Computed values

- PtAgCuAl (Pmmm), (001) plane strained biaxially by +1.6%: r²SCAN lattice constant b 3.961 Å, lattice constant c 4.080 Å, density 11.20 g/cm³, mean distance to the nearest neighbour 2.680 Å, shortest distance from Ag to its first shell of neighbours 2.680 Å, longest distance from Ag to its first shell of neighbours 2.843 Å
- C$_2$F$_6$Se (P2$_1$/m), at 3 GPa: HSE06+D3 (remark: doubtful: two programs disagree under rev-vdW-DF2) lattice constant b 7.330 Å, lattice constant c 5.618 Å, change in volume -16.47 %